Simulation summary

1. Sc₂TaC₂ [P-3m1, trigonal]: r2SCAN shear modulus of elasticity 88 GPa, Young's modulus E 218 GPa
2. B1 CsI: r²SCAN+rVV10 highest phonon frequency ω_max 91 cm^-1, frequency of the uppermost LO branch as q → 0 91 cm^-1, mean vibrational frequency 52 cm^-1, Debye temperature from the mean phonon frequency 99 K, largest phonon band gap 0 cm^-1, ZPVE 9.6 meV/atom; vs experiment: CsI (CsCl type, Pm-3m): zone-centre LO phonon = 91 cm⁻¹; CsI (Pm-3m): Debye temperature = 127 K
3. 3R-YCuO₂, holes: HSE06 + spin-orbit coupling Seebeck coefficient (1e+18 cm⁻³ doping, 300 K) 756 μV/K, Seebeck coefficient (1e+19 cm⁻³ doping, 300 K) 558 μV/K, Seebeck coefficient (1e+20 cm⁻³ doping, 300 K) 360 μV/K, Seebeck coefficient (1e+21 cm⁻³ doping, 300 K) 166 μV/K
4. Sr2P7Cl [C2/c]: r²SCAN+rVV10 per-atom electron population of the occupied P(3p) states 3.6, per-atom electron population of the occupied Cl(3p) states 5.8, occupied Cl 3p band centre relative to the VBM -3.74 eV
5. Mn3Fe2Co2 [R3m], (11-20) surface, 4.8 Å film: HSE06 (remark: doubtful) work function 3.91 eV
6. GaAl₂PSb₂ [P3m1, trigonal], +3.6% (0001) biaxial strain: r2SCAN strain energy per atom 25.42 meV/atom, ⟨σ∥⟩ (tension positive) 4.049 GPa
7. heidornite (Na₂Ca₃B₅O₈(SO₄)₂(OH)₂Cl), Cl(O) center, 8f lattice site located at 0.22, 0.03, 0.39: r²SCAN with HSE06 band edges zero-phonon energy for hole capture at a centre of charge -1 4.46 eV, reorganization energy for hole capture by the q = -1 defect 2.21 eV, average phonon energy ⟨ħω⟩ for hole trapping at a defect of charge -1 49 meV, classical barrier for nonradiative hole capture in charge state -1 0.57 eV, photoluminescence peak energy for radiative recombination of a valence-band hole with the defect in charge state -1 2.24 eV, free-to-bound emission linewidth at 300 K (hole capture in charge state -1) 0.90 eV
8. PdS₂O₇ [Cmcm, orthorhombic]: vdW-DF-cx mass per unit volume 3.35 g/cm³, signed distance to the hull of all other phases (positive above) -5 meV/atom
9. PdCu₃Au₄ [P4/mmm, tetragonal]: r2SCAN per-atom electron population of the occupied Pd(4d) states 9.5, Pd 4d-band center vs. EF (occupied states) -2.16 eV, per-atom electron population of the occupied Cu(3d) states 9.8, Cu 3d-band center vs. EF (occupied states) -2.49 eV, per-atom electron population of the occupied Au(5d) states 9.7, Au 5d-band center vs. EF (occupied states) -4.62 eV
10. a-Hf₀.₇Al₀.₁₆Si₀.₀₈Ba₀.₀₆O₁.₈₆: r2SCAN (remark: a learned potential made the glass) εs 15.881
11. RhPdSn₂ [Pmc2₁, orthorhombic]: r2SCAN (remark: metallic, and in good metals electrons carry most of the heat) bulk modulus divided by modulus of rigidity 2.87, longitudinal speed of sound 4.17 km s⁻¹, S-wave velocity VS 2.04 km s⁻¹, Debye sound velocity vD 2.29 km s⁻¹, Debye temp. 255 K, theoretical minimum κL 0.64 W/(m·K)
12. diamond (C), Be(C)–B(C) center: HSE06 ε(0/−1) − Ev 0.70 eV, Ec − ε(0/−1) 4.61 eV, ε(−1/−2) − Ev 3.44 eV, Ec − ε(−1/−2) 1.86 eV
13. InAsSb (Sb content 18.75%)/In₀.₃₁₂₅Al₀.₆₈₇₅As₀.₂₅Sb₀.₇₅ heterojunction, pseudomorphic on GaSb(001): HSE06 + spin-orbit coupling conduction band offset of the second layer with respect to the first layer 1.226 eV, valence band offset of the first layer with respect to the second layer -0.045 eV, calculated Eg(first layer) 0.111 eV, calculated Eg(second layer) 1.292 eV
14. Fe₃CrV₄O₁₆ [C2, monoclinic]: r²SCAN+U total magnetic moment per atom 0.00 μB per atom
15. a-Zr–O (33.3 at.% Zr and 66.7 at.% O), Ptᵢ center: HSE06 (remark: this method missed its lab check; a learned potential made the glass) standard deviation of the site distribution of vertical levels for the +3 to +2 transition, referenced to the valence band top 0.31 eV, standard deviation of the site distribution of vertical levels for the +2 to +1 transition, referenced to the valence band top 0.25 eV, standard deviation of the site distribution of vertical levels for the +1 to +2 transition, referenced to the valence band top 0.88 eV, standard deviation of the site distribution of vertical levels for the +1 to 0 transition, referenced to the valence band top 0.38 eV, standard deviation of the site distribution of vertical levels for the 0 to +1 transition, referenced to the valence band top 0.24 eV
16. MgAs2S4 [C2/m]: r²SCAN+rVV10 As–S nearest-neighbor distance 2.20 Å, Mg–S nearest-neighbor distance 2.55 Å